{"compound": "amorphous Ge0.7Zr0.3O2 on monolayer WS2", "method": "dielectric-dependent PBE0", "remark": "a learned potential made the glass; this method failed its lab check", "theoretical Eg,ins [eV]": 6.341}